## Sc2Ag3In3 (Pmmm)
DFT (r2SCAN) results
colour CIELAB (L*): 75
colour CIELAB (a*): 2
colour CIELAB (b*): 5
colour CIELAB (C*): 5

## L10 NiPt
PET-OMat-S (machine-learned potential) results
lowest optical phonon at the zone centre (negative if imaginary): 173.1 cm⁻¹

## MgCdTe2 (I-42d), Mg vacancy (V_{Mg})
r2SCAN+rVV10 with HSE06 band edges results
remark: further charges may be stable
zero phonon line (electron capture at charge -1): 1.36 eV
relaxation energy (electron capture at charge -1): 0.41 eV
mean phonon energy (electron capture at charge -1): 15 meV
lower bound on the Huang Rhys factor (electron capture at charge -1): 26.8
classical barrier to nonradiative capture (electron capture at charge -1): 0.54 eV
emission peak if radiative (electron capture at charge -1): 0.94 eV

## MgZnTe2 (I-42d), mobile electrons
HSE06+SOC results
Seebeck coefficient at 600 K (doping 1e+18 per cm³): -349 μV/K
Seebeck coefficient at 600 K (doping 1e+19 per cm³): -167 μV/K
Seebeck coefficient at 600 K (doping 1e+20 per cm³): -88 μV/K

## bilayer with In2Se3-tet on top of ZrS3
r2SCAN+rVV10 results
binding energy: 13.85 meV/Å²
spacing: 3.44 Å
interface dipole: 0.004 eV

## alpha-Ti (P63/mmc)
PBEsol+DMFT results
largest lasting moment of a d shell in the paramagnet: 0.140 μB
largest instantaneous moment of a d shell: 1.678 μB
mass enhancement of the quasiparticles: 1.206

## YPd3Au4 (I4/mmm)
DFT (r2SCAN) results
plasma frequency: 3.72 eV
rms Fermi velocity: 4.22 ×10⁵ m/s
resistivity times mean free path: 17.0 ×10⁻¹⁶ Ω m²
lowest plasma frequency: 3.12 eV
highest plasma frequency: 3.99 eV
resistivity times mean free path along best axis: 14.7 ×10⁻¹⁶ Ω m²

## YNiRuIr (Cm)
DFT (r2SCAN) results
formation energy: -0.45 eV/atom